Calculated properties

compound & symmetry & system & theory & remark & result \\
\hline
WMoSe4 & Cmm2 & Se on W's site & HSE06 & - & transition level above valence band (0/-1) 0.66 eV; transition level below conduction band (0/-1) 0.83 eV; transition level above valence band (-1/-2) 1.40 eV; transition level below conduction band (-1/-2) 0.10 eV \\
hexagonal lanthanum sesquioxide & P-3m1 & La-site Mo (MoLa) & r2SCAN with HSE06 band edges & - & transition level above valence band (-2/-3) 5.16 eV; transition level below conduction band (-2/-3) 0.13 eV \\
CaBi₂HfO₆ & R3 & Bi-site Sn (SnBi), site 3a at 0 0 0.71 & DD-RSH-CAM & - & transition level above valence band (+1/-1) 2.67 eV; transition level below conduction band (+1/-1) 2.29 eV \\
CuZn₂AlTe₄ & I-42m & Zn-site Li (LiZn) & r2SCAN+rVV10 with HSE06 band edges & - & transition level above valence band (0/-1) 0.05 eV; transition level below conduction band (0/-1) 2.20 eV \\
Sn₂TeSe₆ & C2/m & Sn-site Fe (FeSn) & r2SCAN+rVV10 with HSE06 band edges & further charges may be stable & transition level above valence band (0/-1) 0.30 eV; transition level below conduction band (0/-1) 0.29 eV \\
C₁₅H₁₃ClN₂O₂S & P-1 & S vacancy (VS) & DD-RSH-CAM & - & transition level above valence band (+1/0) 0.41 eV; transition level below conduction band (+1/0) 4.10 eV \\
SrLaAgSe₂S & Cmcm & La-site Zr (ZrLa) & r2SCAN+rVV10 with HSE06 band edges & further charges may be stable & transition level above valence band (+1/0) 1.71 eV; transition level below conduction band (+1/0) 0.60 eV \\
Al₃NO₃ glass & - & Al vacancy (VAl), mean over sites & HSE06 & this method failed its lab check in oxides; a learned potential made the glass & transition level above valence band (-1/-2) 1.97 eV; transition level below conduction band (-1/-2) 2.60 eV; transition level above valence band (-2/-3) 2.41 eV; transition level below conduction band (-2/-3) 2.16 eV; transition level above valence band (-1/-3) 2.19 eV; transition level below conduction band (-1/-3) 2.38 eV \\
K5AgO2S & P4/mmm & N on O's site & HSE06 & - & transition level above valence band (+1/0) 0.73 eV; transition level below conduction band (+1/0) 2.20 eV; transition level above valence band (0/-1) 2.49 eV; transition level below conduction band (0/-1) 0.45 eV \\
amorphous HfAl2O5 & - & Nb on Hf's site, mean over sites & HSE06 & this method failed its lab check; a learned potential made the glass & transition level above valence band (+1/0) 3.61 eV; transition level below conduction band (+1/0) 2.12 eV; transition level above valence band (0/-1) 4.61 eV; transition level below conduction band (0/-1) 1.12 eV \\
MgSn₅Te₆ & C2/m & Sn vacancy (VSn), site 4h at 0 0.17 0.5 & r2SCAN+rVV10 with HSE06 band edges & Its formation energy is below zero at every Fermi level, so either the crystal takes up this defect in bulk, or a competing phase that would limit it isn't listed & transition level above valence band (0/-1) 0.00 eV; transition level below conduction band (0/-1) 0.38 eV; transition level above valence band (-1/-2) 0.00 eV; transition level below conduction band (-1/-2) 0.38 eV \\
monoclinic hafnium(IV) oxide & P2₁/c & S–Mg defect pair (SO–MgHf) & HSE06 & Mg_Hf–S_O(+6) may not be converged; Mg_Hf–S_O(+4) may not be converged & transition level above valence band (+6/+4) 0.69 eV; transition level below conduction band (+6/+4) 5.00 eV \\